DFT results

Ni2Sr7O12 in R32
functional: HSE06 hybrid DFT
atomic volume: 14.3 A^3/atom

Ge2Si in I4_1/amd, +2% (001) biaxial strain
functional: PET-OMAD-S (machine-learned potential)
atomic volume: 22.2 A^3/atom